- Ca4Al6O13(100) [I-43m] on Ba2ZrO4(001) [I4/mmm]: r²SCAN+rVV10 work of separation 1.25 J/m², shortest distance across 1.78 Å, interface dipole 1.36 eV
- Cu2In in Fd-3m: r2SCAN meta-GGA bulk modulus 120 GPa
- Sn(100) on Al2O3(11−20) (corundum structure): r²SCAN+rVV10 with HSE06 band edges electron barrier 2.98 eV
- CCr2N in Pmma: TPSS density of states within about 0.4 eV of the Fermi level 0.535 states/eV per atom